Simulation summary

1. FeB-type YPt: r²SCAN crystal elongation from the Wulff construction 1.05, flatness of the Wulff construction 1.109, fractional area of the dominant set of symmetry-equivalent faces on the Wulff polyhedron 35 %, average surface energy of the equilibrium crystal shape 1.28 J/m², 5 nm particle formation energy -1.126 eV atom⁻¹, sphericity Ψ of the equilibrium particle shape 0.94
2. AgZnIn10S16 in P-4m2: r²SCAN elastic stiffness C11 103 GPa, elastic stiffness C12 41.3 GPa, elastic stiffness C13 61.4 GPa, elastic stiffness C33 85.1 GPa, elastic stiffness C44 30.6 GPa, elastic stiffness C66 11.3 GPa
3. Al2IrO6 in P4_2/mnm: r²SCAN average on-site force constant of Al 270 N/m, average on-site force constant of Ir 838 N/m, average on-site force constant of O 282 N/m
4. SrTiSi2O7 in Cmcm, holes: r²SCAN with spin–orbit coupling (S²σ/τ)_max at T = 300 K 15 ×10¹⁰ W/(m K² s), (S²σ/τ)_max at T = 600 K 26 ×10¹⁰ W/(m K² s), (S²σ/τ)_max at T = 900 K 30 ×10¹⁰ W/(m K² s)
5. MgB2SeS3 in Cm: PBEsol formation energy -0.59 eV atom⁻¹
6. LiNbO3-type ZnTiO3 in R3c, +3% biaxial strain in the (0001) plane: MACE-MPA-0 (machine-learned potential) strain energy per atom 20.05 meV atom⁻¹, avg. in-plane stress (+ = tension) 9.877 GPa
7. V5MoAl2 in I4/mmm: r²SCAN mean Bader effective charge QB of V 0.30 e, mean Bader effective charge QB of Mo -1.05 e, mean Bader effective charge QB of Al -0.22 e
8. Hf3In in Pm-3m: r²SCAN plasma frequency ωp 3.59 eV, RMS Fermi velocity 3.88 ×10⁵ m/s, ρλ 15.2 ×10⁻¹⁶ Ω m²
9. Zr5GeBi3 in P6_3/mcm: r²SCAN real part of the dielectric constant at a wavelength of 633 nm -0.54, imaginary part of the relative permittivity at 633 nm 17
10. Ca3Pt3Zn in Cmcm: r²SCAN unscreened free-carrier plasma energy ħω_p 3.73 eV, lowest bare plasma energy over all polarisations 3.33 eV, lowest plasmon frequency 10.65 eV, plasmonic FOM (−Re ε/Im ε) at 633 nm 0.23, solar absorptance αs (opaque) 44 %, T_vis of a 10 nm film 42 %
11. cubic dicalcium stannide in Fm-3m, under uniaxial strain of -2% in the [001] direction: PET-OMat-S+D3(BJ) (machine-learned potential) strain energy per atom 2.603 meV atom⁻¹, uniaxial stress (tension positive) -1.206 GPa
12. BaAu2Zn4 in Pnma: r²SCAN bulk resistivity times mean free path along the axis where the product is largest 39.7 ×10⁻¹⁶ Ω m²
13. K2WO3S in C2/m: r²SCAN shifted to the HSE06 gap n (E ∥ b, λ = 589 nm) 1.83, RI at 589 nm (22° from the c axis) 1.83, index of refraction at 589 nm along a principal axis tilted 42° from a 2.01
14. hexagonal Al5C3N(0001)/tetragonal SnO2(101): r²SCAN+rVV10 with HSE06 band edges barrier height for holes going from Al5C3N to SnO2 2.67 eV, barrier height for electrons going from SnO2 to Al5C3N 2.12 eV
15. VSe in P63/mmc, double counting: following, bands: r2scan, kelvin: 600: r²SCAN+DMFT at 600 K DMFT magnetic-ion character of the band-edge states (lesser of the two edge values, 0 if there is no gap or a broad band defines it) 86 %
16. Th2U2N7 in Fd-3m: r²SCAN formation energy -1.65 eV atom⁻¹
17. Sr4Ag3Au in Pmm2: r²SCAN ε2^inter(3 eV) 4.2, ε2^inter(5 eV) 3.0
18. HfVBr6 in P-31m: PBEsol+SOC magnetic moment per atom 0.00 μB per atom
19. Cu3FeSe2S2 in P-42m, 2/2 superlattice: PBEsol+DMFT largest paramagnetic-state d-shell local moment at long times 2.366 Bohr magnetons, largest instantaneous d-shell moment m_inst 2.698 Bohr magnetons
20. BaSrAuBi in F-43m: r²SCAN+rVV10 (remark: without LO-TO splitting) highest Γ-point phonon frequency 102 cm⁻¹
21. Sc2Ti3Ir in R-3m: SevenNet-0 (machine-learned potential) (remark: doubtful: it relaxed to a cell whose proportions differ from the given one's by over 8%) mean atomic volume 18.5 Å^3/atom
22. Pt2Al in Pmma, (100) in-plane biaxial strain of -3%: r²SCAN density of states within about 0.4 eV of the Fermi energy 0.237 states/eV per atom, strain energy per atom 33.35 meV atom⁻¹, avg. in-plane stress (+ = tension) -12.24 GPa
23. RbNaPuF6 in P-31c: r²SCAN+U energy above the hull (EAH) 81 meV atom⁻¹, volumetric mass density 4.24 g/cm3
24. Ag2MnAlSe4 in I-4: r²SCAN+rVV10 mean Bader effective charge QB of Ag 0.36 e, mean Bader effective charge QB of Mn 1.13 e, mean Bader effective charge QB of Al 2.22 e, mean Bader effective charge QB of Se -1.02 e
25. Sr3PbCl8 in I4/mmm: HSE06 calculated smallest direct gap 5.79 eV, calculated energy gap including spin-orbit interaction 4.55 eV, calculated lowest direct bandgap including spin-orbit interaction 4.91 eV
26. cubic CdSe(110)/cubic Y2O3(110): r²SCAN+rVV10 with HSE06 band edges barrier height for holes going from CdSe to Y2O3 1.21 eV, barrier height for electrons going from Y2O3 to CdSe -3.08 eV
27. WSeS/MoTeS vdW heterojunction: HSE06 with r²SCAN's spin-orbit shift calculated bandgap of MoTeS 1.49 eV, calculated bandgap of WSeS 1.90 eV
28. HgMo2Te4 in P-3m1: HSE06 calculated VBM–CBM gap 1.10 eV
29. ordered MgTe0.5Se0.5 in R3m: HSE06 calculated smallest direct gap 2.63 eV
30. NaBaUN3 in C2/c: r²SCAN principal EFG component Vzz at the Na site 1.01 ×10²¹ V/m², sodium electric field gradient (EFG) asymmetry parameter 0.33, modulus of the sodium nuclear quadrupole coupling e²Qq/h 2.53 MHz, highest Na NQR frequency 1.29 MHz, principal EFG component Vzz at the Ba site 5.14 ×10²¹ V/m², barium electric field gradient (EFG) asymmetry parameter 0.18
31. Ca3NiPd in P2_1/m: r²SCAN elastic stiffness C11 66.1 GPa, elastic stiffness C12 33.0 GPa, elastic stiffness C13 27.0 GPa, elastic stiffness C22 72.2 GPa, elastic stiffness C23 38.7 GPa, elastic stiffness C33 53.2 GPa
32. ScZrSnC in P63mc: PBEsol formation energy -0.84 eV atom⁻¹